formula	symmetry	theory	hyperbolic bandwidth [eV]	average interband dielectric loss factor ε″ over the 800–2500 nm band
In2Pd5Sb	I4/mmm, No. 139	DFT-r2SCAN	0.00	33